According to LDA, CsCl-type RuSi (space group Pm-3m, #221) has a volume of the conventional unit cell (Z = 1) of 24.44 Å³.

At the PET-OMat-S (machine-learned potential) level, Al1 Pd1 Tc1 Ti1 (space group F-43m, #216) shows a volume of the unit cell (16 atoms) of 234.4 Å³ and a volume per atom of 14.65 Å³.

At the r2SCAN level, antifluorite Li2Te (space group Fm-3m, #225) shows a cell volume of 276.1 Å³ and a number of atoms in the cell of 12.

At the LDA level, Br6 Cs1 I1 (space group R-3m, #166) shows a unit-cell volume (hexagonal axes, 24 atoms) of 790.7 Å³ and a volume per atom of 32.95 Å³.

At the r2SCAN level, Mn1 Zn1 (space group Pm-3m, #221) (remark: doubtful) shows a volume of the unit cell (Z = 1) of 28.72 Å³.

At the SevenNet-l3i5 (machine-learned potential) level, Sc2S (space group P4/nmm) shows a unit cell volume of 121.1 Å³, a number of atoms in the cell of 6 and a volume per atom of 20.19 Å³.

At the optB88-vdW level, Mo1 S1 Se1 (space group P3m1, #156) shows a unit cell volume of 59.46 Å³, a number of atoms in the cell of 3 and a volume per atom of 19.82 Å³.

According to r2SCAN, Ru2 Sc2 Ti1 (space group Cmmm, #65) has a volume of the unit cell (10 atoms) of 183.2 Å³.

At the PBEsol level, Ge4 Ni1 Zr1 (space group P4/mmm, #123) shows a cell volume V of 104.6 Å³ and a number of formula units Z of 1.

According to r2SCAN, Ge4 La3 (space group Cmcm, #63) has a unit-cell volume (Z = 4) of 724.4 Å³.

At the r2SCAN+rVV10 level, Al2 Ba1 Li1 Pt2 (space group P-3m1, #164) shows a cell volume V (Z = 1) of 123.2 Å³.

According to HSE06, C2 Nb1 Ta1 (space group P-6m2, #187) has a conventional cell volume of 43.91 Å³ and a number of formula units Z of 1.